r²SCAN+rVV10 with HSE06 band edges gives oxygen at the bromine position (O_Br) in CuHgSeBr (Pmma) (atomic position 2e: 0.25, 0, 0.49) (remark: further charges may be stable) a (-/0) charge transition level above the VBM of 0.46 eV and a (-/0) charge transition level below the CBM of 1.36 eV.

DFT-r2SCAN predicts that a boron–vacancy defect pair (B_Ga–V_Ga) in α-gallium nitride (remark: B_Ga–v_Ga can rearrange into a lower defect) has a (0/+) charge transition level above the VBM of 0.10 eV, a (-/0) charge transition level above the VBM of 0.97 eV, a (2-/-) charge transition level above the VBM of 1.35 eV and a (3-/2-) charge transition level above the VBM of 1.78 eV.

r²SCAN+rVV10 with HSE06 band edges gives nitrogen at the selenium position (N_Se) in AgScP2Se6 (P-31c) a (-/0) charge transition level above the VBM of 0.14 eV and a (-/0) charge transition level below the CBM of 2.25 eV.

DFT-HSE06 predicts that Mg on Cu's site in BaCuSeF (P4/nmm) (remark: further charges may be stable) has a (-/+) charge transition level above the VBM of 2.44 eV and a (-/+) charge transition level below the CBM of 0.11 eV.

DFT-HSE06 predicts that interstitial Ti in HfTiO4 (I41/a) (remark: further charges may be stable) has a (3+/4+) charge transition level above the VBM of 3.18 eV, a (3+/4+) charge transition level below the CBM of 1.78 eV, a (2+/3+) charge transition level above the VBM of 3.39 eV, a (2+/3+) charge transition level below the CBM of 1.58 eV, a (+/2+) charge transition level above the VBM of 3.76 eV and a (+/2+) charge transition level below the CBM of 1.20 eV.

r²SCAN with HSE06 band edges gives dysprosium at the cadmium position (Dy_Cd) in Cd2ZnO3 (Imm2) (remark: further charges may be stable; Its formation energy is below zero at every Fermi level, so either the crystal takes up this defect in bulk, or a competing phase that would limit it isn't listed; 4f levels left out) a (0/+) charge transition level above the VBM of 1.25 eV and a (0/+) charge transition level below the CBM of 0.01 eV.

r²SCAN with HSE06 band edges gives a cesium vacancy (V_Cs) in CsMgH3 (R-3m) (Wyckoff position 3a (0, 0, 0)) (remark: further charges may be stable) a (-/0) charge transition level above the VBM of 1.09 eV and a (-/0) charge transition level below the CBM of 2.58 eV.

PBE0 gives a gallium–tantalum defect pair (Ga_Hf–Ta_Hf) in HZO (Pc) (ordered alloy structure) (remark: some electrons of Ga_Hf–Ta_Hf(-4) may be the host's own; the host may rearrange around Ga_Hf–Ta_Hf(-4)) a (4-/2-) charge transition level above the VBM of 5.68 eV.

DFT-HSE06 gives nitrogen at the sulfur position (N_S) in BaAgSF (P4/nmm) a (0/+) charge transition level above the VBM of 0.43 eV, a (0/+) charge transition level below the CBM of 2.09 eV, a (-/0) charge transition level above the VBM of 1.34 eV and a (-/0) charge transition level below the CBM of 1.18 eV.

r²SCAN with HSE06 band edges predicts that a germanium vacancy (V_Ge) in Cd2SnGeP4 (I-4) has a (0/2+) charge transition level above the VBM of 0.26 eV and a (0/2+) charge transition level below the CBM of 1.14 eV.

DFT-HSE06 gives interstitial H in Ba2ZnF6 (I4/mmm) a (-/+) charge transition level above the VBM of 4.55 eV and a (-/+) charge transition level below the CBM of 2.78 eV.

DFT-HSE06 predicts that a tellurium interstitial (Te_i) in SrGeTeO6 (P312) has a (0/+) charge transition level above the VBM of 3.69 eV and a (0/+) charge transition level below the CBM of 1.44 eV.

DFT-HSE06 gives La on Al's site next to interstitial Cu in alpha-Al2O3 (R-3c) (remark: the host may rearrange around La_Al–Cu_i(-1)) a (-/+) charge transition level above the VBM of 7.03 eV and a (-/+) charge transition level below the CBM of 1.08 eV.

DFT-HSE06 predicts that tungsten on the nitrogen site (W_N) in YWN3 (P2_1/m) (atomic position 2e: 0.07, 0.25, 0.65) (remark: further charges may be stable) has a (+/2+) charge transition level above the VBM of 1.98 eV, a (+/2+) charge transition level below the CBM of 0.41 eV, a (0/+) charge transition level above the VBM of 2.36 eV and a (0/+) charge transition level below the CBM of 0.03 eV.

DD-RSH-CAM gives N on O's site in Sr2SmSbO6 (P21/c) (site 4e at 0.27 0.69 0.04) (remark: further charges may be stable; 4f levels left out) a (2+/3+) charge transition level above the VBM of 1.29 eV, a (2+/3+) charge transition level below the CBM of 5.88 eV, a (+/2+) charge transition level above the VBM of 2.53 eV, a (+/2+) charge transition level below the CBM of 4.63 eV, a (0/+) charge transition level above the VBM of 2.74 eV and a (0/+) charge transition level below the CBM of 4.42 eV.

DD-RSH-CAM predicts that selenium on the cadmium site (Se_Cd) in Cd3SeS2 (Fdd2) (site 16b, x/a = 0.01, y/b = 0.08, z/c = 0.5) has a (2-/-) charge transition level above the VBM of 2.36 eV and a (2-/-) charge transition level below the CBM of 0.07 eV.